Calculated properties

DFT (r2SCAN) predicts that Hf₃GeO₈ (I4̄2m) has a largest squared coupling factor of the longitudinal thickness mode of 8.9 %, a maximum longitudinal piezoelectric coefficient d33 of 64.9 pC/N, a maximum longitudinal piezoelectric stress coefficient of 2.35 C/m², a largest thin-film transverse piezoelectric coefficient e31,f of 6.23 C/m², a maximum longitudinal piezoelectric voltage coefficient of 149.0 mV m/N and a maximum piezoelectric energy-harvesting FOM (e31,f)²/(ε_0ε_r) of 105.2 GPa.

DFT (r2SCAN) predicts that Li₂SrGeO₄ (I4̄2m) has a largest squared coupling factor of the longitudinal thickness mode of 4.2 %, a maximum longitudinal piezoelectric coefficient d33 of 6.9 pC/N, a maximum longitudinal piezoelectric stress coefficient of 0.72 C/m², a largest thin-film transverse piezoelectric coefficient e31,f of 0.97 C/m², a maximum longitudinal piezoelectric voltage coefficient of 83.3 mV m/N and a maximum piezoelectric energy-harvesting FOM (e31,f)²/(ε_0ε_r) of 11.0 GPa.

DFT (r2SCAN) predicts that Ca3Mg3Te2O12 (R3) has a largest squared coupling factor of the longitudinal thickness mode of 15.1 %, a maximum longitudinal piezoelectric coefficient d33 of 13.2 pC/N, a maximum longitudinal piezoelectric stress coefficient of 2.03 C/m², a largest thin-film transverse piezoelectric coefficient e31,f of 0.59 C/m², a maximum longitudinal piezoelectric voltage coefficient of 82.8 mV m/N and a maximum piezoelectric energy-harvesting FOM (e31,f)²/(ε_0ε_r) of 2.2 GPa.

DFT (r2SCAN) gives BiCd2VO6 (Cmc21) a largest squared coupling factor of the longitudinal thickness mode of 1.0 %, a maximum longitudinal piezoelectric coefficient d33 of 3.9 pC/N, a maximum longitudinal piezoelectric stress coefficient of 0.56 C/m², a largest thin-film transverse piezoelectric coefficient e31,f of 0.50 C/m², a maximum longitudinal piezoelectric voltage coefficient of 27.1 mV m/N and a maximum piezoelectric energy-harvesting FOM (e31,f)²/(ε_0ε_r) of 2.0 GPa.

DFT (r2SCAN) predicts that Na₃Dy₂(BO₃)₃ (C2) has a largest squared coupling factor of the longitudinal thickness mode of 1.1 %, a maximum longitudinal piezoelectric coefficient d33 of 4.3 pC/N, a maximum longitudinal piezoelectric stress coefficient of 0.45 C/m², a largest thin-film transverse piezoelectric coefficient e31,f of 0.55 C/m², a maximum longitudinal piezoelectric voltage coefficient of 40.0 mV m/N and a maximum piezoelectric energy-harvesting FOM (e31,f)²/(ε_0ε_r) of 2.8 GPa.

r2SCAN+rVV10 gives Li₂SnSe₃ (Cc) a largest squared coupling factor of the longitudinal thickness mode of 0.8 %, a maximum longitudinal piezoelectric coefficient d33 of 6.0 pC/N, a maximum longitudinal piezoelectric stress coefficient of 0.19 C/m², a largest thin-film transverse piezoelectric coefficient e31,f of 0.22 C/m², a maximum longitudinal piezoelectric voltage coefficient of 93.3 mV m/N and a maximum piezoelectric energy-harvesting FOM (e31,f)²/(ε_0ε_r) of 0.8 GPa.

DFT (r2SCAN) predicts that NaAlSiS₄ (I4̄) has a largest squared coupling factor of the longitudinal thickness mode of 3.6 %, a maximum longitudinal piezoelectric stress coefficient of 0.33 C/m², a largest thin-film transverse piezoelectric coefficient e31,f of 0.63 C/m², a maximum piezoelectric energy-harvesting FOM (e31,f)²/(ε_0ε_r) of 6.0 GPa, a hydrostatic piezoelectric coefficient dh of 0.0 pC/N and a maximum thickness-shear electromechanical coupling coefficient k² of 16.2 %.

DFT (r2SCAN) predicts that Nd₃CuSnS₇ (P6₃) has a largest squared coupling factor of the longitudinal thickness mode of 21.0 %, a maximum longitudinal piezoelectric coefficient d33 of 88.0 pC/N, a maximum longitudinal piezoelectric stress coefficient of 1.38 C/m², a largest thin-film transverse piezoelectric coefficient e31,f of 1.76 C/m², a maximum longitudinal piezoelectric voltage coefficient of 322.0 mV m/N and a maximum piezoelectric energy-harvesting FOM (e31,f)²/(ε_0ε_r) of 16.3 GPa.

DFT (r2SCAN) predicts that VO₂F (Cc) has a largest squared coupling factor of the longitudinal thickness mode of 50.1 %, a maximum longitudinal piezoelectric coefficient d33 of 45.9 pC/N, a maximum longitudinal piezoelectric stress coefficient of 2.15 C/m², a maximum longitudinal piezoelectric voltage coefficient of 295.7 mV m/N, a hydrostatic piezoelectric coefficient dh of 27.7 pC/N and a maximum shear piezoelectric coefficient of 76.5 pC/N.

DFT (r2SCAN) gives CuSc3SiS7 (P63) a largest squared coupling factor of the longitudinal thickness mode of 7.2 %, a maximum longitudinal piezoelectric coefficient d33 of 16.0 pC/N, a maximum longitudinal piezoelectric stress coefficient of 1.13 C/m², a largest thin-film transverse piezoelectric coefficient e31,f of 0.88 C/m², a maximum longitudinal piezoelectric voltage coefficient of 88.0 mV m/N and a maximum piezoelectric energy-harvesting FOM (e31,f)²/(ε_0ε_r) of 4.0 GPa.

DFT (r2SCAN) predicts that Li₅Nb₅W₃O₂₄ (R3) has a largest squared coupling factor of the longitudinal thickness mode of 42.9 %, a maximum longitudinal piezoelectric coefficient d33 of 82.1 pC/N, a maximum longitudinal piezoelectric stress coefficient of 6.20 C/m², a largest thin-film transverse piezoelectric coefficient e31,f of 7.03 C/m², a maximum longitudinal piezoelectric voltage coefficient of 87.0 mV m/N and a maximum piezoelectric energy-harvesting FOM (e31,f)²/(ε_0ε_r) of 77.1 GPa.